According to PBEsol+SOC, Mn3Fe2Co3 (space group Pmm2) (remark: doubtful; another spin order may be lower) has a total spin moment of 1.36 μB/formula unit.

At the r²SCAN+U level, KCd2MoF8 (space group P2/m, no. 10) shows a magnetic moment of 3.0 μB/formula unit.

At the r2SCAN meta-GGA level, Ac4Ir6O19 (space group I23) shows a magnetic moment per formula unit of 0.00 μB.

According to WC, TiVO4 (space group P2_1/c, no. 14) (remark: other calculations of this phase find no net moment) has a magnetic moment of 1.00 μB/formula unit.

At the r2SCAN meta-GGA level, DyInO3 (space group Pnma) (remark: 4f moments left out) shows a net magnetic moment of 0.00 μB per formula unit.

According to rSCAN, SrCuTeO6 (space group P-31m, no. 162) (remark: another spin order may be lower) has a net moment of 0.58 μB/formula unit.

At the LDA (VWN) level, MnGaSe2Br (space group P2/m, no. 10) (remark: not the ground state) shows a net magnetic moment of 4.64 μB per formula unit.

At the r²SCAN+rVV10 level, Sc2Fe3Ga (space group P6_3/mmc, no. 194) shows a magnetic moment of 0.00 μB/formula unit.